{"compound": "alpha-germanium monoselenide", "space_group": "Pnma", "method": "r²SCAN+D4", "magnetization M [μB per atom]": 0.0}